ordered Mg<sub>0.25</sub>Hg<sub>0.25</sub>Cd<sub>0.5</sub>Se (space group I-42m), temperature: 300, mass of: Hg, mass: 112.4; Boltzmann equation in r²SCAN+rVV10, with Hg's mass set to 112.4; relative coherence contribution to the lattice thermal conductivity at 300 K (BTE, r2SCAN, one element's mass changed) 6.76 %; relative weight of four-phonon processes in the scattering of heat-conducting phonons at 300 K after changing the mass of one atomic species (r2SCAN Boltzmann transport) 33.2 %; mean free path Λ<sub>50</sub> at which the normalized cumulative κ<sub>lat</sub> reaches 0.5 (r²SCAN BTE, one element's mass modified, T = 300 K) 57.8 nm; BTE-calculated LTC along the a axis at 300 K using r2SCAN with one element assigned a different mass 1.67 W m⁻¹ K⁻¹; b-direction κ<sub>ph</sub> at 300 K from the Peierls–Boltzmann equation at the r²SCAN level, with one element assigned a different atomic mass 1.67 W m⁻¹ K⁻¹; lattice thermal conductivity along the c axis at 300 K (BTE, r2SCAN, one element's mass modified) 1.71 W m⁻¹ K⁻¹